Simulation summary

Calculations on orthorhombic Cs2MnTe3 in #63 with r²SCAN+rVV10 yield a unit cell volume of 979.4 Å³ and a number of atoms in the cell of 24.
With r²SCAN, we obtain for tetragonal Ba2IrH5 in #107 a unit cell volume of 261.5 Å³ and a number of atoms in the cell of 16.
Calculations on rhombohedral InGaAsBi in #160 with PBEsol yield a conventional cell volume (hexagonal axes, 12 atoms) of 358.8 Å³.
With PBE, we obtain for rock-salt SnSb in Fm-3m a unit cell volume of 237.1 Å³, a number of formula units Z of 4 and a volume per atom of 29.63 Å³.
With r²SCAN+rVV10, we obtain for RbTlAg2I6 in P1 a volume of the conventional unit cell (10 atoms) of 400.9 Å³ and a volume per atom of 40.09 Å³.
With r²SCAN+rVV10, we obtain for monoclinic NiHfS3 in #11 a unit-cell volume (80 atoms) of 1475 Å³ and a volume per atom of 18.44 Å³.
With r²SCAN, we obtain for BaMg2MnH8 in P-3m1 a unit cell volume of 127.1 Å³ and a number of atoms in the cell of 12.
With PBEsol, we obtain for orthorhombic TiZr2Ta5Si4 in #35 a unit cell volume of 393.5 Å³ and a number of formula units Z of 2.
Calculations on tetragonal YSb2 in #129 with r²SCAN yield a unit cell volume (6 atoms) of 166.7 Å³.
With PBEsol, we obtain for orthorhombic In2GaP3 in #71 a cell volume V (Z = 2) of 228.9 Å³ and a volume per atom of 19.08 Å³.
Calculations on trigonal TiTaCSn in #156 with PBEsol yield a unit cell volume of 143.5 Å³ and a number of atoms in the cell of 8.
Calculations on orthorhombic SrCrPa2O8 in #65 with r²SCAN yield a cell volume (24 atoms) of 341.3 Å³.
Calculations on orthorhombic HfZrTi4V2Si8 in #65 with PBE yield a volume of the conventional unit cell (32 atoms) of 480.8 Å³.
With r²SCAN, we obtain for monoclinic FeGa2Sn in #6 a volume of the unit cell (80 atoms) of 1638 Å³.
Calculations on K3NaSe2 in P-4m2 with optB88-vdW yield a cell volume V of 208.8 Å³ and a number of atoms in the cell of 6.
Calculations on hexagonal Os in #194 with PBEsol yield a cell volume (2 atoms) of 27.81 Å³ and a volume per atom of 13.91 Å³.